Cd3 Mn1 O4 (#139) was studied in r2SCAN+U, at 300 K with vibrations, where its vibrationally corrected r²SCAN+U equilibrium volume at 300 K equals 12.76 Å^3/atom.